First-principles data

We ran DFT (r2SCAN) on Co1 Mn3 N4 (space group I-42m, No. 121) and found that its site moments (Co) is -1.94 μB and its site moments (N) is -0.16 μB.